Calculated properties

HfZr₂S₆, substitutional tantalum on the hafnium site in a sheet, 1/4 substitution | HSE06 | theoretical widest gap near the Fermi level: 1.383 eV
thortveitite-type Y₂Si₂O₇, substitutional boron on the silicon site, 1/6 substitution | HSE06 | theoretical widest gap near the Fermi level: 3.888 eV | theoretical gap between filled and empty levels: 2.295 eV | net spin moment of the cell: 1 μB | largest spin moment on one atom: 0.663 μB
chalcopyrite-type ZnGeP₂, substitutional niobium on the germanium site, 1/8 substitution | DD-RSH-CAM (remark: doubtful) | theoretical widest gap near the Fermi level: 0.895 eV [observed: undoped ZnGeP2 (I-42d): band gap = 2.2 eV]
In2Al6P5As3 in P3m1 | GW (G₀W₀@r2SCAN) | theoretical widest gap near the Fermi level: 1.401 eV | theoretical gap between filled and empty levels: 1.401 eV
In₂Ga₃PAs₄ in Cm | r2SCAN+rVV10 | theoretical widest gap near the Fermi level: 0.669 eV | theoretical gap between filled and empty levels: 0.669 eV
K₂Li₃I₅ in C2/m, substitutional sodium on the lithium site (4-fold site), 1/9 substitution | PBEsol | theoretical widest gap near the Fermi level: 3.783 eV | theoretical gap between filled and empty levels: 3.783 eV
Ba₂PbB₆O₁₂ in R-3, neutral vacancy on the oxygen sublattice (next to 1 B), simulation box of 42 atoms | HSE06 | theoretical widest gap near the Fermi level: 3.464 eV | theoretical gap between filled and empty levels: 3.464 eV
Cd₅ZnS₄Se₂ in Cm, neutral vacancy on the cadmium sublattice (site 2 of 5), simulation box of 24 atoms | HSE06 | theoretical widest gap near the Fermi level: 1.295 eV | theoretical gap between filled and empty levels: 0.000 eV | largest spin moment on one atom: 0.409 μB
Fr2ScInCl6 in Fm-3m, neutral Cl vacancy, 30-atom cell | SCAN+rVV10 | theoretical widest gap near the Fermi level: 2.271 eV | theoretical gap between filled and empty levels: 0.758 eV
Cd₃ZnSSe₃ in P3m1, substitutional tellurium on the selenium site (site 2 of 3), 1/12 substitution | HSE06 | theoretical widest gap near the Fermi level: 1.403 eV | theoretical gap between filled and empty levels: 1.403 eV
H₂FePO₅ in C2/c, substitutional nitrogen on the oxygen site (next to 2 H), 10% N-doped | B3LYP (remark: not the ground state) | theoretical widest gap near the Fermi level: 1.615 eV | theoretical gap between filled and empty levels: 1.615 eV | net spin moment of the cell: 9 μB | largest spin moment on one atom: 3.974 μB
CaSO4 in I41/a | TASK | theoretical widest gap near the Fermi level: 7.966 eV | theoretical gap between filled and empty levels: 7.966 eV